When orthorhombic Ba₃Zn₄ (space group Cmcm, #63) is calculated with r2SCAN, the B0 is 22 GPa.
We ran r2SCAN on trigonal Cr₄Zn₂CN (space group P3̄m1, #164) and found that its B0 is 136 GPa.
When amorphous Y51La40Nb9 oxide is calculated with r²SCAN with HSE06's shift (remark: a learned potential made the glass), the theoretical optical band gap Eg from the Tauc plot is 4.717 eV and the n(633 nm) is 2.055.
When Al8In (space group I4/mmm) is calculated with LAK (remark: doubtful), the mean density of states in a window of roughly ±0.2 eV centred on EF is 0.347 states/eV per atom.
When monoclinic HAsTeO₅ (space group P2₁/c, #14) is calculated with r²SCAN+rVV10, the H-site Vzz is 3.21 ×10²¹ V/m², the (Vxx − Vyy)/Vzz at the H site is 0.12, the H quadrupolar coupling magnitude is 0.222 MHz, the highest zero-field quadrupole resonance frequency of the H nuclei is 0.173 MHz, the As-site Vzz is 6.22 ×10²¹ V/m² and the (Vxx − Vyy)/Vzz at the As site is 0.37.
When cubic Ni₂GaAl (space group Fm3̄m, #225) is calculated with r2SCAN, the electronic DOS at the Fermi energy is 0.41 per eV per atom.
We ran r2SCAN on orthorhombic Cr₂MnC (space group Cmcm, #63) and found that its dNN(Cr–C) is 2.07 Å and its dNN(Mn–C) is 2.13 Å.
When hexagonal CaCd₂ (space group P6₃/mmc, #194) is calculated with r2SCAN (remark: metallic, and in good metals electrons carry most of the heat), the electronic contribution to the thermal conductivity at 300 K (Wiedemann–Franz law) is 38 W m⁻¹ K⁻¹, the Pugh ratio (K/G) is 1.67, the longitudinal acoustic velocity is 3.77 km s⁻¹, the shear wave velocity is 2.17 km s⁻¹, the average acoustic velocity is 2.41 km s⁻¹, the Debye temp. is 246 K and the minimum lattice thermal conductivity κ_min is 0.53 W m⁻¹ K⁻¹.
We ran r²SCAN+rVV10 on hole self-trapping in rhombohedral InSiTe (space group R3̄m, #166) (remark: no self-trapped carrier was found) and found that its energy gain upon self-trapping is 0.00 eV.
We ran r2SCAN on tetragonal LaRh₄Zn₈ (space group I4/mmm, #139) and found that its interband contribution to ε2 at 3 eV is 12 and its interband contribution to ε2 at 5 eV is 6.5.
When orthorhombic SrGaH₅ (space group Pnma, #62) is calculated with r2SCAN, the phonon cut-off frequency ν_max is 1933 1/cm, the highest zone-center longitudinal optical phonon frequency is 1933 1/cm, the DOS-weighted average phonon frequency ωav is 744 1/cm, the Debye temperature from the first moment of the phonon density of states is 1428 K, the maximum phonon gap is 778 1/cm and the ZPE is 138.4 meV atom⁻¹.
We ran r2SCAN on rhombohedral CaMg₂CuAu₄ (space group R3̄m, #166) and found that its unscreened free-electron (Drude) plasma energy is 5.52 eV, its unscreened plasma energy (minimum over polarisation directions) is 4.16 eV, its plasmonic quality factor −ε1/ε2 at 633 nm is 1.2, its fraction of incident sunlight absorbed by an opaque specimen is 27 %, its daylight transmission at 10 nm thickness is 33 % and its spectral extent of optical hyperbolicity is 0.00 eV.
We ran r2SCAN on cubic BaSr₃Ag₄ (space group Im3̄m, #229) and found that its (Vxx − Vyy)/Vzz at the Ag site is 0.00.
When monoclinic Ca₂NbMoO₆ (space group P2₁/c, #14) is calculated with r²SCAN+U, the asymptotic Curie temperature is -144 K.
When Ca2MgCu2 (space group Immm) is calculated with r2SCAN, the unscreened free-electron (Drude) plasma energy is 5.40 eV, the unscreened plasma energy (minimum over polarisation directions) is 4.74 eV, the ħω of the lowest plasmon is 10.01 eV, the plasmonic quality factor −ε1/ε2 at 633 nm is 1.6, the fraction of incident sunlight absorbed by an opaque specimen is 24 % and the daylight transmission at 10 nm thickness is 47 %.
We ran r2SCAN on orthorhombic SrCaCuAu (space group Amm2, #38) and found that its Ca quadrupolar coupling magnitude is 0.891 MHz, its highest zero-field quadrupole resonance frequency of the Ca nuclei is 0.190 MHz, its Cu-site Vzz is -3.87 ×10²¹ V/m², its (Vxx − Vyy)/Vzz at the Cu site is 0.25, its Cu quadrupolar coupling magnitude is 20.6 MHz and its highest zero-field quadrupole resonance frequency of the Cu nuclei is 10.4 MHz.
When tetragonal KRbRuO₂Cl₄ (space group I4̄m2, #119) is calculated with r2SCAN, the ΔEf is -1.4 eV per atom.
We ran r²SCAN+rVV10 on TlHfSe2F (space group P21/m) and found that its F-site Vzz is 3.02 ×10²¹ V/m² and its (Vxx − Vyy)/Vzz at the F site is 0.20.
When the (100) facet of tetragonal HfTaN (space group P4/nmm, #129) (6.5 Å slab) is calculated with HSE06, the work function Φ is 3.2 eV.
We ran r2SCAN on MgFeZn (space group Imma) and found that its mean Mg Bader volume is 6.4 Å3, its mean Fe Bader volume is 19.8 Å3 and its mean Zn Bader volume is 19.9 Å3.
When antiperovskite Sc3InN (space group Pm-3m) is calculated with PBEsol, the mean density of states in a window of roughly ±0.4 eV centred on EF is 0.459 states/eV per atom.
We ran PBEsol on ZrHfGe2O8 (space group Immm) (at 5 GPa) and found that its min. optical phonon freq. at Γ (imag. as negative) is -63.42 1/cm.
We ran r2SCAN on hexagonal Ti₂Nb (space group P6/mmm, #191) and found that its ΔEf is 0.1 eV per atom.
We ran r2SCAN on cubic TaFeRuZn (space group F4̄3m, #216) and found that its theoretical bandgap energy is 0.0 eV.
We ran r2SCAN on rhombohedral Cr₃Mo₃Si₂ (space group R3̄, #148) and found that its a is 6.660 Å, its lattice constant c is 16.24 Å, its mass per unit volume is 7.988 g/cc, its ⟨dNN⟩ is 2.363 Å, its shortest bond length from Mo to its first coordination sphere is 2.371 Å and its distance from molybdenum to the furthest atom in its first coordination sphere is 2.934 Å.
We ran r2SCAN on orthorhombic Ca₂MgPtAl₃Ge₂ (space group Amm2, #38) and found that its interband contribution to ε2 at 3 eV is 18 and its interband contribution to ε2 at 5 eV is 8.0.
We ran r²SCAN+rVV10 on Cs2AgLuCl6 (space group Fm-3m) and found that its distance to the convex hull is 0.0 meV atom⁻¹, its crystal binding energy relative to isolated atoms is 3.93 eV per atom and its mass per unit volume is 4.33 g/cc.
We ran r2SCAN on the (101) facet of tetragonal Ti₂Ta₂O₉ (space group I4₁/amd, #141) and found that its surface formation energy is 1.0 J/m2.
We ran r2SCAN on an isolated O solute atom in monoclinic Tm₆Ta₅C₁₁ (space group P2/m, #10) and found that its ΔH_sol(O on C site) is -5.86 eV, its ΔH_sol(O on C site) at saturation is 0.98 eV and its change in supercell volume on replacing one carbon atom with oxygen is 0.9 Å3.
When BaHoFe2O5 (space group Pmma) is calculated with r²SCAN+U, the mean Ba Bader volume is 22.1 Å3, the mean Ho Bader volume is 12.7 Å3, the mean Fe Bader volume is 9.2 Å3 and the mean O Bader volume is 12.7 Å3.
We ran r2SCAN on the (110) surface of Ca7MgTi8O24 (space group I-4m2) and found that its surface formation energy is 1.1 J/m2.
When monoclinic Ba₂LaBiO₆ (space group C2/m, #12) is calculated with r²SCAN shifted to the HSE06 gap, the E_onset (direct absorption, α = 1/μm) is 4.01 eV, the theoretical onset energy in excess of the band gap Eg is 0.51 eV, the E_onset (direct absorption, α = 10/μm) is 4.31 eV, the direct contribution to the absorption coefficient at 589 nm is 0.00 per μm and the η_max of an ideal 0.5 μm thick solar cell (direct transitions only) is 0.0 %.